DFT results

crystal & symmetry & functional & remark & net magnetic moment [μB per formula unit] \\
\hline
monoclinic NaTaMoO$_6$ & C2/c, No. 15 & HSE06 & - & 0.00 \\
monoclinic RhIn$_{31}$Sb$_{32}$ & Cm, No. 8 & r²SCAN+rVV10 & - & 0.00 \\
Na4Fe2O5 & P21/c & r²SCAN+U & - & 0.00 \\
monoclinic SrNb$_2$Se$_4$ & P2$_1$/m, No. 11 & r²SCAN+rVV10 & - & 0.00 \\
rhombohedral Co$_3$Ni & R$\bar{3}$m, No. 166 & LDA & - & 5.21 \\
cubic Ti$_3$Pd & Pm$\bar{3}$n, No. 223 & OFR2 & - & 0.00 \\
K2LiCrH6 & P-3m1 & WC & other calculations of this phase find no net moment & 3.0 \\
hexagonal ThRu$_2$Be$_3$ & P6/mmm, No. 191 & r2SCAN & - & 0.44 \\
La3ZnGaGe4 & Cm & r2SCAN & - & 0.00 \\
orthorhombic LaAgAs$_2$ & Pbcm, No. 57 & r2SCAN & - & 0.00 \\
PbSnAsS & P4/nmm & r2SCAN & - & 0.00 \\
tetragonal Ca$_2$MnO$_2$Cl$_2$ & I4/mmm, No. 139 & r2SCAN & another spin order may be lower & 4.87 \\
tetragonal In$_2$WN$_4$ & P4$_1$22, No. 91 & r2SCAN & - & 0.00 \\
monoclinic FeV$_2$TeS$_5$ & Cm, No. 8 & LDA & another spin order may be lower & 1.86 \\
orthorhombic GeS$_2$ & Ibam, No. 72 & r²SCAN+rVV10 & - & 0.00 \\
cubic Li$_{17}$Zn$_{15}$N$_{16}$ & I$\bar{4}$3m, No. 217 & r2SCAN & - & 0.00 \\